Simulation summary

compound & symmetry & system & theory & density of states within about 0.2 eV of the Fermi energy [states/eV per atom] & mean magnitude of the group velocity on the Fermi surface [10⁵ m/s] \\
\hline
TiCoPtGa & I-4m2, tetragonal & at 4 GPa & r2SCAN & 0.275 & 2.673 \\